At the GGA-PBEsol level, tetragonal YSc2In2N5 in I4/mmm, no. 139 shows a modulus of rigidity (Hill average) of 119.5 GPa, a Young's modulus E in the Hill approximation of 294.5 GPa, a second-order elastic constant C11 of 357.6 GPa, a second-order elastic constant C12 of 81.97 GPa and a second-order elastic constant C13 of 112.4 GPa.